According to DFT (r2SCAN), intermetallic ScMn2 (Fd-3m, No. 227) has a distance between nearest manganese atoms of 2.64 Å and a dNN(Sc–Mn) of 3.10 Å.

At the DD-RSH-CAM level, a Sn substitutional on Al (Sn(Al)) in aluminum nitride shows a (+1/−1) charge transition level above the VBM of 5.21 eV and a (+1/−1) charge transition level below the CBM of 1.26 eV.

At the DFT (PBEsol) level, intermetallic PtFe6Ni7 (P4/mmm, No. 123) shows a mean density of states in a window of roughly ±0.4 eV centred on EF of 0.926 states/eV per atom, a spin polarisation near the Fermi level of -33.81 % and a highest spin moment of any atom of 2.611 μ_B.

At the DFT (r2SCAN) level, TiNbB3 (titanium niobium boride) (Cmcm, No. 63) shows a density ρ of 5.93 g/cm³, an energy relative to competing phases of 19 meV/atom, a cohesive energy (E_coh) of 6.93 eV atom⁻¹ and a density of states at the Fermi level of 0.15 per eV per atom.

At the DFT (r2SCAN) level, CaNiSnN2 (calcium nickel tin nitride) (R3m, No. 160) (ISPIN = 1) shows a cell volume per atom of 14.0 Å3/atom.

According to r2SCAN+DMFT at 600 K with a fixed double counting, Nb4Mn3Ge (niobium manganese germanide) (I4/mmm, No. 139) (double counting: fixed, bands: r2scan, kelvin: 600) has a magnetic-ion contribution to the states at the poorer edge of the DMFT gap (0 if there is no gap or a wide band sets it) of 0.00 %.

According to DFT (r2SCAN), Co2Ni4Ge3 (cobalt nickel germanide) (Pnma, No. 62) has a largest atomic magnetic moment of 1.47 μ_B, a magnetization of 0.00 T, a magnitude of the spin polarisation of the Fermi-level density of states of 0.00 % and an energy advantage of parallel spin alignment over the best alternative arrangement of -31 meV per magnetic atom.

At the derived from HSE06, and from the study of doping limits (r2SCAN+rVV10, against HSE06's band edges) level, NaCl-type barium telluride shows a separation of the n-type and p-type Fermi-level pinning energies of 4.11 eV.

According to r2SCAN+rVV10 with HSE06 band edges, a Tb substitutional on K (Tb(K)) in K4GeSe4 (P-43n, No. 218) (crystallographic site 24i, (x, y, z) = (0.09, 0.35, 0.87)) has a number of unpaired spins in the +2 charge state (4f electrons not counted) of 0.00, a number of unpaired spins in the +1 charge state (4f electrons not counted) of 1, a number of unpaired spins in the 0 charge state (4f electrons not counted) of 0.00 and a number of unpaired spins in the -2 charge state (4f electrons not counted) of 0.00.

According to r2SCAN+rVV10, L12 TmIn3(111) deposited on palmierite-type Ba3P2O8(0001) has a shortest interatomic distance across the interface of 2.08 Å and an interfacial dipole energy of 1.98 eV.

At the PET-OMat-S (machine-learned potential) level, IrAgPtNiAl4 (Amm2) shows a transverse sound velocity vt of the polycrystalline aggregate of 1.958 km/s and a Debye temperature from elastic constants of 271.4 K.

According to r2SCAN with HSE06 band edges, a Co substitutional on Zn (Co(Zn)) in ZnTaO3F (P-1, No. 2) (remark: further charges may be stable) has a number of unpaired electrons (q = +3) of 4, a number of unpaired electrons (q = +2) of 3, a number of unpaired electrons (q = +1) of 4, a number of unpaired electrons (q = 0) of 3, a number of unpaired electrons (q = -1) of 2 and a number of unpaired electrons (q = -2) of 1.

According to r2SCAN+rVV10 shifted to the HSE06 gap, K2Er2HfSe6 (potassium erbium hafnium selenide) (C2/m, No. 12) has a refractive index n (λ → ∞) of 2.37, an electronic contribution to the dielectric constant of 5.63, a n at 589 nm of 2.57, a long-wavelength refractive-index anisotropy of 0.210, a 589 nm birefringence of 0.316 and an E_onset (direct absorption, α = 1/μm) of 3.16 eV.

According to DFT (r2SCAN), intermetallic CaPdAgZn (R3m, No. 160) has a D(EF) of 0.36 per eV per atom.

According to DFT (r2SCAN), Bi6ZrO12 (bismuth zirconium oxide) (R-3, No. 148) has a Fermi-level DOS projected onto Bi 6s orbitals (per eV per Bi atom) of 0.23, a Fermi-level DOS projected onto Bi 6p orbitals (per eV per Bi atom) of 0.074, a Fermi-level DOS projected onto Zr 4d orbitals (per eV per Zr atom) of 0.11 and a Fermi-level DOS projected onto O 2p orbitals (per eV per O atom) of 0.42.

At the r2SCAN+U level, PdCr2O6 (Pnnm) shows a largest atomic magnetic moment of 1.75 μ_B, a magnetization of 0.00 T and an energy advantage of parallel spin alignment over the best alternative arrangement of -3 meV per magnetic atom.

According to HSE06 with spin-orbit coupling where it matters, over all directions, MgHg2ZnS4 (Pmn21) (carriers: electrons) has an effective mass of electrons of 0.18 m_e.

According to hybrid DFT (HSE06), MgCdSe2 (magnesium cadmium selenide) (Cm, No. 8) has an electronic contribution to the dielectric constant of 5.00, a refraction index of 2.24, an optical anisotropy Δn of 0.026, a normal-incidence reflectance below the band gap of 0.146 and an electronic part of the polarisability (αel) of 14.9 Å³ per formula unit.

At the r2SCAN+U level, CsVF4 (cesium vanadium fluoride) (P2/c, No. 13) shows a calculated energy band gap of 1.86 eV.

At the r2SCAN+rVV10 level, a (001)-oriented niobium triselenide surface (P2_1/m, No. 11) (top layer Se, then 2 Se and Nb) shows an electron work function of 4.50 eV.

According to DFT (r2SCAN), Na4Ga3Si3O12Br sodalite has a conduction-band density-of-states effective mass of 0.47 m_e, a NC (300 K) of 8e+18 per cm³, an energy difference between the first and second conduction bands of 1.76 eV, an effective mass of a hole (m*h) of 32 m_e, a hole density-of-states effective mass of 22 m_e and a VB effective density of states at 300 K of 2.6e+21 per cm³.

At the DFT (r2SCAN) level, Hf6Co5Ni (Immm) shows a D(EF) of 0.52 per eV per atom.

According to DFT (r2SCAN), La2ZrRh4Ge3 (lanthanum zirconium rhodium germanide) (P-4m2, No. 115) has a colour parameter L* of 74, a colour parameter a* of 0.00, a color parameter b* of 3 and a chroma in the CIE L*a*b* colour space of 3.

At the PBEsol+DMFT level, SmCoGe (samarium cobalt germanide) (P4/nmm, No. 129) shows a highest long-lived on-site d-electron moment in the paramagnetic (PM) phase of 0.283 μ_B, a largest unscreened (instantaneous) d-shell local moment of 1.437 μ_B and a quasiparticle mass enhancement of 1.301.

According to DFT (r2SCAN), CsIrTaO6 (cesium iridium tantalum oxide) (Imma, No. 74) has a hole eff. mass (c direction) of 5.3 m_e, a hole effective mass along the b axis of 6.5 m_e and a hole effective mass along the a axis of 8.8 m_e.

According to r2SCAN+rVV10, VWSe2S2 (P-6m2, No. 187) has a ΔHf of -0.86 eV atom⁻¹.

According to DFT (r2SCAN), SrCa4La (P4/mmm) has a cell volume per atom of 44.7 Å3/atom.

At the hybrid DFT (HSE06) level, Rb2Ba2BiSb (P-4m2) shows a wavenumber of the lowest-lying optical phonon at the Brillouin zone centre (negative if imaginary) of 25.34 cm-1.

At the r2SCAN+rVV10 level, AlPoBr (P2_1/c, No. 14) shows a convex hull distance ΔE_hull of 0.0 meV/atom, a cohesive energy (E_coh) of 3.27 eV atom⁻¹, a density ρ of 5.19 g/cm³ and a formation energy E_f calculated with spin–orbit coupling (SOC) of -0.646 eV atom⁻¹.

According to DFT (r2SCAN), CsLuW2O8 (P2/c) (at 300 K) has a κL,a of 0.66 W m⁻¹ K⁻¹, a κL along b of 2.0 W m⁻¹ K⁻¹ and a κ_lat (c axis) of 3.1 W m⁻¹ K⁻¹.

At the hybrid DFT (HSE06) level, an O monovacancy (V(O)) in calcium diselenite (Pbca, No. 61) (Wyckoff site 8c, atomic coordinates 0.24, 0.13, 0.77) shows a (+2/+1) charge transition level above the VBM of 1.44 eV, a (+2/+1) charge transition level below the CBM of 3.46 eV, a (+1/0) charge transition level above the VBM of 1.54 eV and a (+1/0) charge transition level below the CBM of 3.36 eV.

At the DFT (r2SCAN) level, ScRu2RhC (scandium ruthenium rhodium carbide) (P4/mmm, No. 123) shows a dNN(Rh–C) of 2.02 Å, a dNN(Ru–C) of 2.03 Å and a dNN(Sc–Ru) of 2.86 Å.